First-principles data

Hf₂B₃ [Cmcm], Al interstitial / r2SCAN (remark: with one B atom pushed out of its site) / insertion voltage for a single Al atom -1.59 V / volume occupied by a single inserted Al atom 19.6 Å3